r2SCAN run on hexagonal Co₃W in P6̄m2, hexagonal, dilute Cu dopant (remark: it replaces W; Another defect let the crystal relax to a form that is 4 meV per atom lower, so the crystal may be unstable, though in a metal so small a gain may come from the sampling of k-points) finished: solution energy at the solubility limit = -1.12 eV, volume change ΔV = -5.0 Å³ per solute atom